crystal & space group & theory & remark & magnetic moment [μB/formula unit] \\
\hline
Ba$_{4}$CuO$_{5}$ & I4/m, no. 87 & DFT-r2SCAN & another spin order may be lower & 1.00 \\